DFT results

PBE0 gives ordered PbS0.8Te0.2 (R-3m) (-1% biaxial strain in the (11-20) plane) a computed smallest direct gap of 1.392 eV, a strain energy of 1.809 meV per atom and an average in-plane stress (tensile positive) of -1.049 GPa. r2SCAN gives Pd4Pt5Zn2 (C2/m) an optical absorption per unit volume of a small spherical particle in water between 400 and 700 nm of 15 μm²/μm³ and an optical absorption per unit volume of a small spherical particle in water between 700 and 1350 nm of 3.1 μm²/μm³.